{"compound": "MoCoB", "space_group": "Pnma", "system": "holes", "method": "HSE06 + SOC", "(S²σ/τ)_max at room temperature [×10¹⁰ W/(m K² s)]": 2.0, "(S²σ/τ)_max at T = 600 K [×10¹⁰ W/(m K² s)]": 4.0, "(S²σ/τ)_max at T = 900 K [×10¹⁰ W/(m K² s)]": 5.0}
{"compound": "Rb3LiCd2F9", "space_group": "P-3m1", "method": "r2SCAN meta-GGA", "formation energy [eV/atom]": -2.6}
{"compound": "Ga4BNP4", "space_group": "R3m", "method": "r2SCAN meta-GGA", "remark": "doubtful: the gap is so narrow that the bands may be crossed or inverted", "theoretical energy gap [eV]": 0.1}
{"compound": "AgUBr5", "space_group": "C2/c", "method": "HSE06 hybrid DFT", "theoretical minimum direct energy gap [eV]": 3.01}
{"compound": "La6GeSe4", "space_group": "Cmcm", "method": "HSE06 hybrid DFT", "magnitude of the largest La magnetic moment within atomic spheres [μ_B]": 0.14}
{"compound": "junction between InAs and InxAl1−xAs (x = 0.0625), (001) orientation, at the in-plane lattice constant of InP", "method": "HSE06 + SOC", "conduction-band offset (In0.0625Al0.9375As minus InAs) [eV]": 0.847, "valence-band offset (InAs minus In0.0625Al0.9375As) [eV]": 0.494, "theoretical E_g(InAs) [eV]": 0.319, "theoretical E_g(In0.0625Al0.9375As) [eV]": 1.660}
{"compound": "La2ScTaO7", "space_group": "Imma", "system": "temp. 300 K", "method": "r2SCAN meta-GGA", "κ_lat [W/mK]": 1.9, "isotopically pure κ_ph [W/mK]": 1.9, "κ_L at 100 nm grain size [W/mK]": 1.7, "phononic thermal diffusivity [mm²/s]": 0.81, "volumetric heat capacity at constant volume [MJ/(m³ K)]": 2.41, "anharmonic linewidth/frequency (heat-capacity-weighted, %)": 5.0}
{"compound": "PtZn2Al", "space_group": "Pmmn", "method": "r2SCAN meta-GGA", "mean atoms-in-molecules (AIM) charge on Pt [e]": -2.13, "mean atoms-in-molecules (AIM) charge on Zn [e]": 0.18, "mean atoms-in-molecules (AIM) charge on Al [e]": 1.76}
{"compound": "LaRhPtGa2", "space_group": "P4/nmm", "method": "r2SCAN meta-GGA", "mean atoms-in-molecules (AIM) charge on La [e]": 1.63, "mean atoms-in-molecules (AIM) charge on Rh [e]": -1.18, "mean atoms-in-molecules (AIM) charge on Pt [e]": -1.02, "mean atoms-in-molecules (AIM) charge on Ga [e]": 0.28}
{"compound": "Pb2Cl5F", "space_group": "I4mm", "method": "HSE06 hybrid DFT", "formation energy [eV/atom]": -1.0}
{"compound": "BAs", "system": "Mn migration by the interstitial mechanism, zinc-blende, charge +1, unpaired electrons: 4", "method": "HSE06 hybrid DFT", "remark": "this method missed its lab check", "ΔE_m for three-dimensional migration [eV]": 1.54}
{"compound": "AuGeTeO6", "space_group": "C2/c", "method": "r2SCAN meta-GGA", "formation energy [eV/atom]": -1.0}
{"compound": "F-43m BeTe(110) on Fd-3m ZnGa2O4(110)", "method": "r2SCAN+rVV10", "W_sep [J/m^2]": 1.91, "smallest cross-interface atomic separation [angstrom]": 1.49, "interface dipole potential [eV]": 0.03}
{"compound": "Sc2Zn3Ge", "space_group": "Pmm2", "method": "r2SCAN meta-GGA", "N_3d(E_F) of Sc in states/(eV·Sc atom)": 1.21, "N_3d(E_F) of Zn in states/(eV·Zn atom)": 0.018, "N_4s(E_F) of Ge in states/(eV·Ge atom)": 0.011, "N_4p(E_F) of Ge in states/(eV·Ge atom)": 0.19}
{"compound": "SiO2", "space_group": "P212121", "system": "(010) in-plane biaxial strain of +2%", "method": "GLLB-SC", "hole effective mass (harmonic mean over directions) [m_0]": 2.045}
{"compound": "In2BPBi2", "space_group": "I-4m2", "method": "r2SCAN meta-GGA", "volume [Å3/atom]": 28}